Computed values

## AlMn₃C (Pm-3m)
MACE-MPA-0 (machine-learned potential) results
unit-cell volume (Z = 1): 56.47 Å³

## antiperovskite PbCa₃O
GGA-PBEsol results
unit-cell volume: 110.9 Å³
number of atoms in the cell: 5

## Sc₅Sb₄Se (I4/m)
HSE results
unit-cell volume (20 atoms): 484.5 Å³

## ZnHfF6 (Fm-3m)
SevenNet-l3i5 (machine-learned potential) results
unit-cell volume (32 atoms): 533.4 Å³

## Sn₅SiP₆ (Cm)
r²SCAN+rVV10 results
unit-cell volume: 613.5 Å³
number of atoms in the cell: 24

## Nb5N2 (C2221)
r²SCAN results
unit-cell volume (Z = 4): 400.7 Å³

## Ni₂Ge (P6₃/mmc)
GGA-PBE results
unit-cell volume (Z = 2): 71.75 Å³

## SnLi₂N₂ (P-3m1)
r²SCAN+rVV10 results
unit-cell volume: 49.56 Å³
number of atoms in the cell: 5

## Pb2HfSnO6 (Pmm2)
PET-OMat-S (machine-learned potential) results
unit-cell volume: 144.2 Å³
number of atoms in the cell: 10

## GeTiO₃ (P4mm)
MACE-MPA-0 (machine-learned potential) results
unit-cell volume (Z = 1): 67.29 Å³

## Al₃Na₄Ge (Pmm2)
GGA-PBEsol results
unit-cell volume (Z = 1): 179.3 Å³

## CoCsBr₃ (P6₃/mmc)
r²SCAN+rVV10 results
unit-cell volume (10 atoms): 301.7 Å³

## Ge₃Pb₆C (R3m)
GGA-PBEsol results
unit-cell volume (hexagonal axes, 30 atoms): 921.6 Å³

## Ir₂₁B₆Sn₂ (Fm-3m)
GGA-PBEsol results
unit-cell volume (Z = 4): 1500 Å³

## Ga3B5N6Sb2 (Pm)
rev-vdW-DF2 results
unit-cell volume: 213.8 Å³
number of atoms in the cell: 16

## NbTe (P6₃/mmc)
MACE-MPA-0 (machine-learned potential) results
unit-cell volume: 96.84 Å³
number of atoms in the cell: 4

## AlLuMgO₄ (Imma)
GGA-PBEsol results
unit-cell volume (Z = 4): 322.1 Å³

## HfBe2 (P6/mmm)
GGA-PBEsol results
unit-cell volume (Z = 1): 38.50 Å³

## Na₃CoO₇C₂ (P-1)
HSE results
unit-cell volume: 162.2 Å³
number of atoms in the cell: 13

## InNi₂Zr₂ (P4/mbm)
GGA-PBEsol results
unit-cell volume (Z = 2): 167.3 Å³

## BSe (P6₃/mmc)
r²SCAN+rVV10 results
unit-cell volume (Z = 2): 53.30 Å³

## YLu2Au3 (P4/mmm)
OFR2 results
unit-cell volume: 128.9 Å³
number of formula units Z: 1

## Re₂SiGe (P2₁)
GGA-PBE results
unit-cell volume: 115.3 Å³
number of formula units Z: 2
volume per atom: 14.42 Å³

## Pd₂CaP₄ (I4/mmm)
WC results
unit-cell volume: 262.7 Å³
number of formula units Z: 2